PET-MAD-S 1.6 (machine-learned potential) gives HfTaC (space group P3m1) a wavenumber of the lowest-lying optical phonon at the Brillouin zone centre (negative if imaginary) of 124.5 cm⁻¹.